PET-OMAD-S (machine-learned potential) run on Au2CuIn (P3m1) finished: conventional cell volume = 67.83 Å³, number of formula units Z = 1
B3LYP run on Cs2CuCl4 (Pnma) finished: cell volume (28 atoms) = 1028 Å³, volume per atom = 36.72 Å³
PBEsol run on Ti7Cr6 (R-3m) finished: unit cell volume (hexagonal axes, Z = 3) = 542.1 Å³
sX-LDA run on ordered GaTe0.5Se0.5 (P3m1) finished: volume of the unit cell = 213.6 Å³, number of atoms in the cell = 8
PET-OMat-S (machine-learned potential) run on In2N (I4_1/amd) finished: unit cell volume (Z = 4) = 216.8 Å³
PBEsol run on InAl3As2P2 (Pmm2) finished: unit-cell volume (8 atoms) = 182.3 Å³
r2SCAN run on V4InGa (C2/m) finished: volume of the unit cell = 177.6 Å³, number of formula units Z = 2
r2SCAN+rVV10 run on K2HgTe (Fm-3m) finished: unit cell volume (Z = 4) = 550.6 Å³